Computed values

A15 V₃Sn | PBE+D3 | V spin moment 0.00 μB